First-principles data

AgSiY in P2$_1$/m, monoclinic; DFT-HSE06; calculated band gap: 0.00 eV
O$_4$Se$_4$TiY$_4$ in C2/m, monoclinic; DFT-r2SCAN; hole mass (along b): 0.29 m_e; hole mass (at 7° from a): 1.4 m_e; hole mass (at 7° from the normal to the ab plane): 6.5 m_e
AcCd$_5$ in P6/mmm, hexagonal; DFT-r2SCAN; wavelength (dip in reflectance): 660 nm; reflectance (dip in reflectance): 63 %
GaInSb$_2$ in P-4m2, tetragonal, applied [110]–[001] shear of +5.4%; DFT-r2SCAN (remark: without LO-TO splitting); top optical phonon: 213 cm⁻¹
ZrTa2Mo in P4/mmm; DFT-r2SCAN; volume: 18.6 Å³ per atom
Al2SnO4 in Ama2; DFT-r2SCAN; rms displacement along one axis at 298 K (Al): 0.079 Å; rms displacement along one axis at 298 K (Sn): 0.092 Å; rms displacement along one axis at 298 K (O): 0.099 Å
TiTcPdAl in F-43m; PET-OMat-S (machine-learned potential); bulk modulus: 180 GPa
ScZrInAl in P4mm; DFT-r2SCAN; magnetisation: 0.074 T; spin polarisation at Fermi level: 29 %
Au$_5$Sb in P-62m, hexagonal; DFT-r2SCAN; calculated band gap with spin-orbit coupling: 0.00 eV
SrPbZnO2ICl in Cm; mBJ; mean electron mass: 0.84 electron masses
AlCu$_2$Ta in P6$_3$/mmc, hexagonal; DFT-r2SCAN; density: 9.884 g/cm³; mean distance to the nearest neighbour: 2.510 Å; lattice constant a: 4.078 Å; lattice constant c: 7.817 Å; mean distance from the Ta site to its 8 nearest neighbours: 2.662 Å
C14H12N2O in P-1; r²SCAN+rVV10; electrons per atom (filled shells, C 2p): 2.8; band centre from the valence band top (filled shells, C 2p): -5.02 eV; electrons per atom (filled shells, H 1s): 0.7; band centre from the valence band top (filled shells, H 1s): -5.85 eV; electrons per atom (filled shells, O 2p): 4.3; band centre from the valence band top (filled shells, O 2p): -6.13 eV
Rh$_2$SiZn in P4/mmm, tetragonal; DFT-r2SCAN; energy of formation: -0.72 eV per atom
wolframite-type GaTaO4 in P2/c, V on Ta's site, in the growth that favours it most; r²SCAN with HSE06 band edges (remark: further charges may be stable); formation energy with Fermi level at valence band top (charge -1): 3.76 eV
MgNa$_2$Sn(10-11) slab in P6$_3$/mmc, hexagonal, Na termination above NaMg; DFT-r2SCAN; outer atoms move out from slab middle (Na): -0.08 Å
Zr3W2AlC2 in P3m1; DFT-PBEsol (remark: without LO-TO splitting); top optical phonon: 618 cm⁻¹
Hf$_3$S$_8$Zr in R-3m, rhombohedral; r²SCAN+rVV10; bulk over shear modulus: 1.79; longitudinal sound speed: 3.50 km/s; transverse sound speed: 1.98 km/s; mean sound speed: 2.21 km/s; Debye temperature: 231 K; minimum lattice thermal conductivity: 0.51 W/(m K)
BaGe4O9 in P321, O vacancy, site 6g at 0.25 0.51 0.33; DFT-HSE06 (remark: further charges may be stable; The perfect crystal gains by a distortion that a defect or a carrier set off in another calculation, so it is probably unstable at 0 K, and these numbers are for the undistorted form); transition level above valence band (+2/0): 2.86 eV; transition level below conduction band (+2/0): 2.40 eV
FeNi$_4$Pd$_3$ in I4/mmm, tetragonal; vdW-DF-cx; calculated band gap: 0.00 eV
LiMnSb in P4/nmm, tetragonal, $\mathrm{S_{Sb}}$ center, on 1 of 8 sublattice sites; DFT-PBEsol (remark: doubtful); net spin moment of the cell: 0.001 μB; largest spin moment on one atom: 3.720 μB
AsK$_3$Se$_4$ in Pnma, orthorhombic; r²SCAN+rVV10; mean Bader charge (K): 0.82 e; mean Bader charge (As): 0.65 e; mean Bader charge (Se): -0.78 e
(H3O)Cd(HCl)I2Cl in C2/m; r²SCAN+rVV10; volume: 21.9 Å³ per atom
BiO$_2$Rb in Pbcn, orthorhombic; a fit to the RPA's screening (on r²SCAN's bands); inverse range of the screening: 1.27 Å⁻¹
BaCdOSe in P63mc; r²SCAN+rVV10; electron mass (in the ab plane): 0.19 m_e; electron mass (along c): 0.40 m_e